r2SCAN+U predicts that Cu3BiFr2F11 (Cm) has a density ρ of 6.05 g/cm^3 and a ΔE vs. competing phases of 24 meV atom⁻¹.
r2SCAN+rVV10 gives HfGeTe3 (Pnma) a density ρ of 6.65 g/cm^3, a ΔE vs. competing phases of 40 meV atom⁻¹ and a cohesive energy per atom of 4.23 eV atom⁻¹.